formula	space group	theory	result
Ba3LiO6Rh	C2/c	r²SCAN	mean net atomic charge of Li from Bader analysis 0.91 e; mean net atomic charge of Ba from Bader analysis 1.55 e; mean net atomic charge of Rh from Bader analysis 1.74 e; mean net atomic charge of O from Bader analysis -1.21 e
Al2CePt	Cmcm	r²SCAN	mean net atomic charge of Ce from Bader analysis 1.41 e; mean net atomic charge of Pt from Bader analysis -3.86 e; mean net atomic charge of Al from Bader analysis 1.23 e